Calculated properties

r2SCAN+rVV10 with HSE06 band edges run on Cu2MgSiTe3S (Cm), P-on-Si substitution (PSi), in the growth that favours it most finished: formation energy in the +1 charge state with the Fermi level at the valence band maximum = 1.35 eV, formation energy in the 0 charge state with the Fermi level at the valence band maximum = 2.14 eV, formation energy in the -1 charge state with the Fermi level at the valence band maximum = 3.23 eV